Simulation summary

| formula | space group | method | result |
|---|---|---|---|
| Hf3Ta2Ga3H | P63/mcm | r²SCAN | unit cell volume (Z = 2) 292.3 Å³; volume per atom 16.24 Å³ |
| Mg4Ag5Bi intermetallic | P4/mmm, no. 123 | PET-OMat-S (machine-learned potential) | unit cell volume (Z = 1) 198.6 Å³ |
| Tl3BSeS2 | P21/m, no. 11 | r2SCAN+rVV10 | unit cell volume 356.3 Å³; number of atoms in the cell 14 |
| holmium magnesium telluride Ho2MgTe4 | Fd-3m, no. 227 | r²SCAN | unit cell volume 1948 Å³; number of atoms in the cell 56 |
| ruthenium gallium germanide RuGaGe | F-43m, no. 216 | r²SCAN | unit cell volume 200.0 Å³; number of atoms in the cell 12 |
| aluminum vanadium germanide AlVGe | P4/nmm, no. 129 | BLYP | unit cell volume (Z = 2) 99.42 Å³ |
| Lu4S2TeSeH4 | C2/m, no. 12 | PET-OMAD-S (machine-learned potential) | unit cell volume (Z = 2) 360.4 Å³ |
| RbSbCl6 | R-3 | r2SCAN+rVV10 | unit cell volume (hexagonal axes) 657.6 Å³; number of atoms in the cell 24 |